Formula  Symmetry  Case  Functional  Remark  Result  experiment
Rb$_{2}$Sb$_{2}$Al$_{2}$O$_{7}$  #164  Cl replacing O ($\mathrm{Cl_{O}}$) (5-fold site), substituted fraction x = 1/14  DFT-PBEsol  doubtful: differences from other cells or methods may come from unequal k-meshes, smearings or other settings  maximum local spin moment 0.074 μ_B  -
MnPtSeS$_{3}$  #8  -  DFT (LDA)  -  maximum local spin moment 2.780 μ_B  -
CaMnBr$_{4}$Cl$_{2}$  #5  -  DFT-HSE06  -  maximum local spin moment 3.492 μ_B  -
RuCo2Ni3Al6  Pmm2  -  DFT-r2SCAN  doubtful  maximum local spin moment 0.914 μ_B  -
nickel selenite (NiSeO$_{3}$)  #62  -1.5% equibiaxial strain in (001)  DFT-PBEsol  not the ground state  maximum local spin moment 1.576 μ_B; total energy per atom referenced to zero strain 2.722 meV atom⁻¹; average of the two in-plane principal stresses (tension taken as positive) -2.805 GPa  unstrained NiSeO3 (perovskite, Pnma): ordered moment 2.11 μB (for Ni, 2.3 K, neutron powder diffraction)
SrTiF$_{5}$  #15  at p = 6 GPa  DFT-PBEsol  -  maximum local spin moment 0.717 μ_B  -
ordered Ba$_{1.5}$Ca$_{0.5}$SrFeO$_{6}$  #81  -  DFT-r2SCAN  -  maximum local spin moment 2.470 μ_B  -
MoGe$_{11}$N$_{16}$  #10  -  DFT (LDA)  doubtful: the moment doesn't fit the electron count, so bands are partly filled on this k-mesh  maximum local spin moment 1.104 μ_B  -
Ti2Mn2Ir2GaAl  P-4m2  -  DFT-HSE06  -  maximum local spin moment 1.346 μ_B  -
Li$_{2}$MnCl$_{4}$  #121  ↑↑↓ spin order  DFT-PBEsol  -  maximum local spin moment 4.331 μ_B; relative total energy (ferromagnetic start = 0) -0.906 meV per Mn atom  -
MnSe  P63/mmc  spins 90° spiral  HISS  -  maximum local spin moment 4.392 μ_B  -
BeMn$_{3}$Te$_{4}$  #115  -  DFT-HSE06  not the ground state  maximum local spin moment 4.543 μ_B  -
U2O2Te  I4/mmm  (101) surface, 3.7 Å film  PBEsol+U  -  maximum local spin moment 2.167 μ_B  -
ordered In$_{0.5}$Ga$_{0.5}$MnO$_{3}$  #146  -  DFT-PBEsol  -  maximum local spin moment 3.822 μ_B  -
Mn$_{2}$VO$_{4}$  #12  -  HISS  not the ground state  maximum local spin moment 4.238 μ_B  -
U2CoS5  C2/c  +3% biaxial strain in the (001) plane  DFT-HSE06  -  maximum local spin moment 1.895 μ_B; total energy per atom referenced to zero strain 11.39 meV atom⁻¹; average of the two in-plane principal stresses (tension taken as positive) 2.958 GPa  -
Mn2N  Pnnm  -  DFT-HSE06  -  maximum local spin moment 3.250 μ_B  Mn2N (orthorhombic, Pbcn): ordered moment 1.6 μB (for Mn, 120 K)
ordered CaSe$_{0.5}$Te$_{0.5}$  #123  As replacing Se ($\mathrm{As_{Se}}$), dopant: As, 10%  DFT (LDA)  doubtful: differences from other cells or methods may come from unequal k-meshes, smearings or other settings  maximum local spin moment 0.145 μ_B  -
Mg$_{2}$MnIBr$_{5}$  #8  ferromagnetic configuration  MS0  -  maximum local spin moment 4.529 μ_B  -
Ti$_{3}$VO$_{8}$  #71  -  MS-PBEl  -  maximum local spin moment 0.977 μ_B  -
Gd$_{3}$Sc$_{3}$TeO$_{12}$  #146  -  PBEsol+SOC  -  maximum local spin moment 6.730 μ_B; maximum absolute local orbital moment 0.015 μ_B  -
TiBi$_{2}$FeO$_{6}$  #148  under biaxial strain of +3% in the (0001) plane, other dimensions fixed  DFT-r2SCAN  -  maximum local spin moment 3.673 μ_B; total energy per atom referenced to zero strain 20.38 meV atom⁻¹; average of the two in-plane principal stresses (tension taken as positive) 8.483 GPa  -
YAB (YAl$_{3}$B$_{4}$O$_{12}$)  -  Ge replacing B ($\mathrm{Ge_{B}}$) (site 1 of 2), substituted fraction x = 1/8  DFT-PBEsol  doubtful: differences from other cells or methods may come from unequal k-meshes, smearings or other settings  maximum local spin moment 0.134 μ_B  -
AcCuTeO$_{6}$  #149  -  DFT-PBEsol  -  maximum local spin moment 0.882 μ_B  -
SrAgCrTe$_{3}$  #11  (010) facet, 6.3 Å thin film  DFT-PBEsol  -  maximum local spin moment 3.197 μ_B  -
CoMn$_{2}$TaO$_{6}$  #1  -  r²SCANh  -  maximum local spin moment 4.425 μ_B  -
CsErS$_{2}$  #166  -  HISS  -  maximum local spin moment 2.995 μ_B  -
CeSeCl  #129  -  WC  -  maximum local spin moment 0.938 μ_B  -
Cu2MnGeSe4  Pmn21  -  DFT-r2SCAN  -  maximum local spin moment 4.352 μ_B  -
Cs$_{2}$NaTlF$_{6}$  #225  Si replacing Tl ($\mathrm{Si_{Tl}}$), substituted fraction x = 1/4  mBJ  -  maximum local spin moment 0.170 μ_B  -
MnAlSn  P4/nmm  spins up-down-up-down  WC  -  maximum local spin moment 2.334 μ_B; relative total energy (ferromagnetic start = 0) 149.4 meV per Mn atom  -
C$_{14}$H$_{24}$N$_{2}$NiO$_{15}$P$_{4}$  #15  +1% equibiaxial strain in (001)  N12-SX  -  maximum local spin moment 1.702 μ_B  -